Computed values

r2SCAN meta-GGA predicts that Y₃As₂P (space group Fddd) has an electric field gradient (EFG) Vzz at phosphorus nuclei of -0.10 ×10²¹ V/m² and an EFG asymmetry parameter η at the P site of 0.49.
r2SCAN meta-GGA predicts that Ce₃NiGe₂ (space group Pnma) has an electric field gradient (EFG) Vzz at nickel nuclei of 8.15 ×10²¹ V/m², an EFG asymmetry parameter η at the Ni site of 0.29, a magnitude of the Ni quadrupole coupling constant of 31.9 MHz and a highest NQR transition frequency for Ni of 16.2 MHz.
r2SCAN meta-GGA gives CaPd₄In₃ (space group P4/mmm) an electric field gradient (EFG) Vzz at calcium nuclei of -0.11 ×10²¹ V/m², an EFG asymmetry parameter η at the Ca site of 0.00, a magnitude of the Ca quadrupole coupling constant of 0.109 MHz, a highest NQR transition frequency for Ca of 0.023 MHz, an electric field gradient (EFG) Vzz at palladium nuclei of 1.98 ×10²¹ V/m² and an EFG asymmetry parameter η at the Pd site of 0.63.
r2SCAN meta-GGA gives CsPoF₆ (space group R3̄m) an electric field gradient (EFG) Vzz at fluorine nuclei of 15.1 ×10²¹ V/m² and an EFG asymmetry parameter η at the F site of 0.07.
r2SCAN meta-GGA predicts that ZnGa₃Al (space group P1̄) has an electric field gradient (EFG) Vzz at zinc nuclei of -3.09 ×10²¹ V/m², an EFG asymmetry parameter η at the Zn site of 0.53, a magnitude of the Zn quadrupole coupling constant of 9.13 MHz, a highest NQR transition frequency for Zn of 2.61 MHz, an electric field gradient (EFG) Vzz at aluminum nuclei of -1.75 ×10²¹ V/m² and an EFG asymmetry parameter η at the Al site of 0.22.
r2SCAN+rVV10 gives CsYVS4 (space group P21/m) an electric field gradient (EFG) Vzz at vanadium nuclei of -7.82 ×10²¹ V/m², an EFG asymmetry parameter η at the V site of 0.40, a magnitude of the V quadrupole coupling constant of 9.83 MHz and a highest NQR transition frequency for V of 2.07 MHz.
r2SCAN meta-GGA predicts that Ag₄Ga₂Al (space group P1̄) has an electric field gradient (EFG) Vzz at gallium nuclei of 3.78 ×10²¹ V/m², an EFG asymmetry parameter η at the Ga site of 0.46, a magnitude of the Ga quadrupole coupling constant of 15.6 MHz, a highest NQR transition frequency for Ga of 8.09 MHz, an electric field gradient (EFG) Vzz at aluminum nuclei of -1.15 ×10²¹ V/m² and an EFG asymmetry parameter η at the Al site of 0.84.
r2SCAN meta-GGA gives Y₆RuSe₅ (space group C2/m) an electric field gradient (EFG) Vzz at ruthenium nuclei of -6.41 ×10²¹ V/m², an EFG asymmetry parameter η at the Ru site of 0.28, a magnitude of the Ru quadrupole coupling constant of 71.3 MHz and a highest NQR transition frequency for Ru of 21.1 MHz.
r2SCAN meta-GGA predicts that Ir₂ZnIn (space group P4/mmm) has an electric field gradient (EFG) Vzz at zinc nuclei of 0.48 ×10²¹ V/m², an EFG asymmetry parameter η at the Zn site of 0.00, a magnitude of the Zn quadrupole coupling constant of 1.42 MHz, a highest NQR transition frequency for Zn of 0.425 MHz, an electric field gradient (EFG) Vzz at indium nuclei of -0.51 ×10²¹ V/m² and an EFG asymmetry parameter η at the In site of 0.00.
r2SCAN+rVV10 gives Ba₂SrGe (space group Cmcm) an electric field gradient (EFG) Vzz at barium nuclei of 4.77 ×10²¹ V/m², an EFG asymmetry parameter η at the Ba site of 0.01, a magnitude of the Ba quadrupole coupling constant of 27.2 MHz, a highest NQR transition frequency for Ba of 13.6 MHz, an electric field gradient (EFG) Vzz at strontium nuclei of 9.21 ×10²¹ V/m² and an EFG asymmetry parameter η at the Sr site of 0.12.
r2SCAN+rVV10 gives LaSbS₃ (space group P2₁/c) an electric field gradient (EFG) Vzz at lanthanum nuclei of 11.8 ×10²¹ V/m², an EFG asymmetry parameter η at the La site of 0.94, a magnitude of the La quadrupole coupling constant of 58.7 MHz, a highest NQR transition frequency for La of 11.4 MHz, an electric field gradient (EFG) Vzz at antimony nuclei of -26.7 ×10²¹ V/m² and an EFG asymmetry parameter η at the Sb site of 0.21.
r2SCAN+U predicts that RbCe₂Br₈ (space group P1̄) has an electric field gradient (EFG) Vzz at rubidium nuclei of -2.91 ×10²¹ V/m², an EFG asymmetry parameter η at the Rb site of 0.80, a magnitude of the Rb quadrupole coupling constant of 9.41 MHz and a highest NQR transition frequency for Rb of 5.18 MHz.
r2SCAN+rVV10 gives AuInSe₂ (space group P4₂/m) an electric field gradient (EFG) Vzz at indium nuclei of -5.23 ×10²¹ V/m², an EFG asymmetry parameter η at the In site of 0.00, a magnitude of the In quadrupole coupling constant of 97.7 MHz, a highest NQR transition frequency for In of 16.3 MHz, an electric field gradient (EFG) Vzz at selenium nuclei of -4.20 ×10²¹ V/m² and an EFG asymmetry parameter η at the Se site of 0.69.
r2SCAN meta-GGA gives K₃(B₁₂H₁₂)Br (space group R3̄m) an electric field gradient (EFG) Vzz at potassium nuclei of -1.26 ×10²¹ V/m², an EFG asymmetry parameter η at the K site of 0.26, a magnitude of the K quadrupole coupling constant of 1.83 MHz, a highest NQR transition frequency for K of 0.927 MHz, an electric field gradient (EFG) Vzz at bromine nuclei of -1.88 ×10²¹ V/m² and an EFG asymmetry parameter η at the Br site of 0.00.
r2SCAN meta-GGA gives BaIn₂Sn₉ (space group R3̄m) an electric field gradient (EFG) Vzz at barium nuclei of 2.55 ×10²¹ V/m², an EFG asymmetry parameter η at the Ba site of 0.00, a magnitude of the Ba quadrupole coupling constant of 14.5 MHz, a highest NQR transition frequency for Ba of 7.27 MHz, an electric field gradient (EFG) Vzz at indium nuclei of -6.28 ×10²¹ V/m² and an EFG asymmetry parameter η at the In site of 0.00.
r2SCAN+rVV10 predicts that Ta4OTe9I4 (space group C2/c) has an electric field gradient (EFG) Vzz at oxygen nuclei of 2.51 ×10²¹ V/m², an EFG asymmetry parameter η at the O site of 0.09, a magnitude of the O quadrupole coupling constant of 1.55 MHz and a highest NQR transition frequency for O of 0.464 MHz.